DFT results

PtRh (space group P-6m2, no. 187) | MACE-MPA-0 (machine-learned potential) | volume of the conventional unit cell (2 atoms) 29.92 Å³
AuPt2Sn (space group P4/mmm) | LDA | volume of the conventional unit cell (Z = 1) 65.84 Å³
Zr5TiZn4 (space group P4/mmm, no. 123) | r²SCAN+rVV10 | volume of the conventional unit cell 186.3 Å³ | number of formula units Z 1 | volume per atom 18.63 Å³
SrCu2O4 (space group I41/a, no. 88) | r²SCAN | volume of the conventional unit cell (Z = 4) 335.4 Å³
PbHgS2 (space group P3m1, no. 156) | r²SCAN+SOC | volume of the conventional unit cell (Z = 3) 362.2 Å³ | volume per atom 30.19 Å³
RbTlSbF5 (space group Cmcm) | r²SCAN | volume of the conventional unit cell 598.1 Å³ | number of atoms in the cell 32
Rb2CuSbCl6 (space group P-3m1, no. 164) | GGA-PBEsol | volume of the conventional unit cell 270.2 Å³ | number of formula units Z 1 | volume per atom 27.02 Å³
α-Na2UO4 | PET-OMat-S+D3(BJ) (machine-learned potential) | volume of the conventional unit cell 193.3 Å³ | number of atoms in the cell 14